DFT results

Calculations on GaAlPSb in Pmm2 with PET-MAD-S 1.6 (machine-learned potential) yield a unit cell volume (4 atoms) of 98.02 Å³.